Computed values

According to rVV10, Hg₄SiGe₃Te₄ in #156 has a cell volume V (12 atoms) of 356.0 Å³.

According to DFT (r2SCAN), Rb₆K₁₂Tm₆RhV₁₁O₄₈ in #157 has a cell volume V of 1370 Å³ and a number of atoms in the cell of 84.

At the PET-OMat-S (machine-learned potential) level, Cr3AgN in P-4m2 (remark: doubtful) shows a cell volume V (5 atoms) of 59.03 Å³ and a volume per atom of 11.81 Å³.

According to DFT-PBEsol, CeIn3 in Pm-3m has a cell volume V of 98.72 Å³ and a number of formula units Z of 1.